Task: estimate the hybrid DFT (HSE06) result for tetragonal lead(IV) oxide (PbO2) [I4/m, #87].
Answer: unit-cell volume 417.6 Å³ and number of atoms in the cell 24

Q: What does PBE+U give for Li3V3TiO8 [P21/c]?
A: The unit-cell volume (30 atoms) is 304.8 Å³.

Task: estimate the DFT (PBEsol) result for hexagonal Ca4N2ClI [P-6m2, #187].
Answer: unit-cell volume 161.9 Å³ and number of formula units Z 1

Q: What does DFT (PBEsol) give for MnP-type zirconium monotelluride?
A: The unit-cell volume is 188.8 Å³ and the number of atoms in the cell is 8.